## ZnBeTe2 [P-4m2, tetragonal]
hybrid DFT (HSE06) results
electronic permittivity: 7.08
refractive index: 2.66
birefringence: 0.012
reflectance below the gap: 0.206
electronic polarisability: 16.1 Å³ per formula unit

## LaTeBr [Pnma, orthorhombic]
r²SCAN+rVV10 results
computed least direct gap with spin-orbit coupling: 0.82 eV

## Cu2ZrTe3 [C2/m, monoclinic], I_{Te} center, Wyckoff position 4i (0.42, 0, 0.64)
hybrid DFT (HSE06) results
transition level above valence band (+1/0): 0.24 eV
transition level below conduction band (+1/0): 0.06 eV

## Sr2MgMoO6 [I4/m], Mo on Mg's site
hybrid DFT (HSE06) results
remark: further charges may be stable
transition level above valence band (+4/+3): 3.12 eV
transition level below conduction band (+4/+3): 0.43 eV
transition level above valence band (+3/+2): 3.24 eV
transition level below conduction band (+3/+2): 0.31 eV
transition level above valence band (+2/+1): 3.24 eV
transition level below conduction band (+2/+1): 0.30 eV

## beta-Si3N4 [P63/m], Ge on Si's site next to O on N's site
DFT (r2SCAN) results
lowest energy found relative to the nearest pair (charge +1, 3.38 Å apart): 0.08 eV
lowest energy found relative to the nearest pair (charge +1, 3.91 Å apart): 0.06 eV

## CaWF6 [R-3, rhombohedral]
r²SCAN+U results
mean electron mass: 17.00 m_e

## Ba12Au5O2 [C2/m, monoclinic]
DFT (r2SCAN) results
states at Fermi level with spin-orbit coupling: 0.76 per eV per atom

## ScIr4CuGa2 [P4/mmm, tetragonal]
DFT (r2SCAN) results
permittivity at 633 nm (ε1): 12
permittivity at 633 nm (ε2): 19

## C14H13IN2O5 [Cc, monoclinic]
r²SCAN+rVV10 results
field gradient Vzz (I): 129 ×10²¹ V/m²
field gradient's asymmetry (I): 0.08
quadrupole coupling size (I): 2146 MHz
highest NQR line (I): 643 MHz

## trigonal V6C5 (10-12) covered by tetragonal CuAl2 (110)
r²SCAN+rVV10 results
work of separation: 3.38 J/m²
shortest distance across: 2.00 Å
contact potential: 0.92 eV

## Zr3Ti [Pmmn, orthorhombic]
DFT (r2SCAN) results
mean Bader basin volume (Zr): 23.1 Å³
mean Bader basin volume (Ti): 18.3 Å³

## Mg17Al12 [I-43m, cubic]
DFT (r2SCAN) results
resistivity rise at 300 K: 0.38 % per K
resistivity at 77 K: 1.9 μΩ cm
resistivity of 8nm wire along best of three axes at 300 K: 37 μΩ cm
current weighted mean free path at 300 K: 13 nm
Drude lifetime at 300 K: 15 fs
electronic thermal conductivity by Wiedemann Franz at 300 K: 48 W/(m K)